First-principles data

crystal & space group & functional & permittivity at 633 nm (ε1) & permittivity at 633 nm (ε2) \\
\hline
Ni2P2Sr & I4/mmm & DFT-r2SCAN & -3.0 & 4.8 \\
Sr2Mg3 & Fdd2 & DFT-r2SCAN & -11 & 5.6 \\
Al3LaMg & I-4m2 & DFT-r2SCAN & -0.72 & 28 \\
Ca2PdSn6 & Amm2 & DFT-r2SCAN & -4.0 & 19 \\
CuRh9Ti2 & P4/mmm & DFT-r2SCAN & -15 & 35 \\
Mn3Mo4 & P6/mmm & DFT-r2SCAN & -2.4 & 33 \\
MgZrCoPt & F-43m & DFT-r2SCAN & 8.6 & 20 \\
CuInPd2 & Pmmn & DFT-r2SCAN & -6.7 & 12 \\